First-principles data

Compound, Symmetry, Method, Volume of the unit cell [Å³], Number of atoms in the cell, Volume per atom [Å³]
MgIr2Sn2, No. 59, DFT-r2SCAN, 188.0, 10, 18.80